First-principles data

| compound | space group | theory | result |
|---|---|---|---|
| L10 RhTi | - | MACE-MPA-0 (machine-learned potential) | cell volume V (2 atoms) 29.84 Å³ |
| TaCl₅ (tantalum pentachloride) | C2/m | MACE-MPA-0 (a learned potential that was trained on PBE), at its own relaxed structure and not DFT's | cell volume V 2454 Å³; number of formula units Z 12 |
| CsNbS₃ (cesium niobium sulfide) | Pm3̄m | vdW-DF-cx | cell volume V 117.4 Å³; number of atoms in the cell 5 |
| V₃Sb₂ (vanadium antimonide) | R3̄m | MACE-MPA-0 (machine-learned potential) | cell volume V (hexagonal axes) 536.1 Å³; number of atoms in the cell 30 |